Ca2HgO3 in R-3m by PBEsol -> cell volume V (hexagonal axes, 18 atoms) 281.3 Å³
WGeSi in I4mm by revPBE -> unit cell volume (Z = 2) 88.17 Å³
Ca3MnN3 in Cmcm by r2SCAN -> volume of the unit cell 425.6 Å³, number of formula units Z 4
ScRu2P2 in I4/mmm by TM -> unit cell volume 145.5 Å³, number of formula units Z 2